Formula & Symmetry & Functional & Remark & Magnetic moment [μB/formula unit] \\
\hline
CsB(OH)4·2H2O & Cc & r2SCAN & - & 0.00 \\
Y$_{3}$TiO & Pm$\bar{3}$m, no. 221 & OFR2 & another spin order may be lower & 2.21 \\
LiNbF$_{6}$ & R$\bar{3}$, no. 148 & r2SCAN & - & 0.00 \\
C$_{7}$H$_{4}$NCl & P1, no. 1 & r²SCAN+D4 & - & 0.00 \\
SrZrTeO$_{6}$ & P312, no. 149 & r2SCAN & - & 0.00 \\
LiFeMoO$_{4}$Cl & P2$_{1}$/m, no. 11 & r²SCAN+U & - & 0.00 \\
NaCdIn3(P2S6)3 & R3 & r²SCAN+rVV10 & - & 0.00 \\
Li$_{3}$Fe$_{3}$TiO$_{8}$ & R$\bar{3}$m, no. 166 & r²SCAN+U & - & 0.00 \\